{"compound": "La2CuAg3", "space_group": "Fmmm", "method": "r²SCAN", "width of the hyperbolic region [eV]": 0.00, "average interband contribution to Im(ε) in the 800–2500 nm range": 41}
{"compound": "Li4Ni3Pd3Nb2O16", "space_group": "P1", "method": "r2SCAN+U", "calculated E_gap [eV]": 1.4}
{"compound": "KNiGa₂(PO₄)₃·2H₂O", "space_group": "C2/c", "system": "(001)-oriented surface, O-terminated, with a half layer of H and OH beneath, from the bulk band edges", "method": "HSE", "CBM depth below vacuum [eV]": 2.8}
{"compound": "TaPt9Ga2", "space_group": "P4/mmm", "method": "r²SCAN", "elastic tensor component C11 [GPa]": 340, "elastic tensor component C12 [GPa]": 199, "elastic tensor component C13 [GPa]": 199, "elastic tensor component C33 [GPa]": 329, "elastic tensor component C44 [GPa]": 98.1, "elastic tensor component C66 [GPa]": 107}
{"compound": "GeF₂", "space_group": "P2₁2₁2₁", "method": "rVV10", "lowest zone-centre optic mode frequency (negative when imaginary) [cm⁻¹]": 53.29}
{"compound": "SrLa₂P", "space_group": "R-3m", "method": "r2SCAN+rVV10", "ρλ figure of merit along the worst transport axis [×10⁻¹⁶ Ω m²]": 65.5}
{"compound": "Pd₄Cu₃Ga₂", "space_group": "P-3m1", "system": "(10-10)-oriented surface, t_film = 14.5 Å", "method": "PET-OMat-S (machine-learned potential)", "γ_surf [J m⁻²]": 1.4}
{"compound": "HfPdNi2Si4", "space_group": "Pm", "method": "GGA-PBEsol", "heat of formation [eV/atom]": -0.5}
{"compound": "YNbRu2", "space_group": "Fm-3m", "system": "(311) surface", "method": "r²SCAN", "γ_surf [J m⁻²]": 2.1}
{"compound": "Im-3m Cr(110) on R3m CsGeI3(11-20)", "method": "r2SCAN+rVV10", "smallest cross-interface atomic separation [angstrom]": 2.47, "interface dipole potential [eV]": -0.198}
{"compound": "TlPdCl₆", "space_group": "C2/m", "method": "r2SCAN+rVV10", "V/N [Å³ per atom]": 24}
{"compound": "La₅PtAu₂", "space_group": "Pbam", "method": "r²SCAN", "450 nm reflectance [%]": 55, "550 nm reflectance [%]": 65, "633 nm reflectance [%]": 68, "650 nm reflectance [%]": 68}
{"compound": "AgGa2AsSe2", "space_group": "I-4m2", "method": "r2SCAN+rVV10 and r2SCAN", "Fröhlich polaron constant α of conduction electrons": 0.139, "Eb (electron polaron) [meV]": 3.6, "polaron mass for electrons [mₑ]": 0.065, "Frohlich coupling strength for holes": 0.376, "hole polaron binding energy [meV]": 9.8, "polaron effective mass mp* (holes) [mₑ]": 0.61}
{"compound": "NaBH4", "space_group": "P42/nmc", "method": "r²SCAN", "√⟨u²⟩ per Cartesian component for Na at 298 K [angstrom]": 0.171, "√⟨u²⟩ per Cartesian component for B at 298 K [angstrom]": 0.148, "√⟨u²⟩ per Cartesian component for H at 298 K [angstrom]": 0.224}
{"compound": "NaAcSbH", "space_group": "P-6m2", "method": "GGA-PBEsol", "lowest zone-centre optic mode frequency (negative when imaginary) [cm⁻¹]": 67.83}
{"compound": "Cs₂NaVF₆", "space_group": "C2/m", "method": "r2SCAN+U and HSE06", "largest ωLO among the polar modes [cm⁻¹]": 562}